Computed values

A15 GaMo3
functional: PBEsol
unit cell volume: 118.7 Å³
number of formula units Z: 2

NV4 (space group #221)
functional: PBEsol
unit cell volume: 58.72 Å³
number of formula units Z: 1

MoNbTaW (space group #99)
functional: r2SCAN
unit cell volume: 67.05 Å³
number of formula units Z: 1
volume per atom: 16.76 Å³

TlBiS2 (thallium bismuth disulfide) (space group #160)
functional: PBEsol
unit cell volume (hexagonal axes, 12 atoms): 317.0 Å³

AgI2Rb (space group #119)
functional: HSE06
cell volume V (8 atoms): 321.4 Å³

AlAsInSb (space group #160)
functional: PBE
unit cell volume (hexagonal axes, 12 atoms): 356.2 Å³
volume per atom: 29.68 Å³

tetragonal zirconium trialuminide
functional: PBE
unit cell volume (Z = 4): 279.4 Å³

NbO5W (space group #107)
functional: PET-OMAD-S (machine-learned potential)
unit cell volume: 256.3 Å³
number of formula units Z: 2

LiFeBr4 (space group Cmmm)
functional: PBE0
unit cell volume (Z = 2): 331.0 Å³

Bi2GaMnO6 (space group #7)
functional: r2SCAN+U+rVV10
unit cell volume: 256.2 Å³
number of atoms in the cell: 20
volume per atom: 12.81 Å³

Sc2Te3 (space group R-3)
functional: HSE06
volume of the unit cell (hexagonal axes, Z = 6): 912.0 Å³

Al2O6PbZr (space group #121)
functional: PBEsol
volume of the conventional unit cell: 206.8 Å³
number of atoms in the cell: 20
volume per atom: 10.34 Å³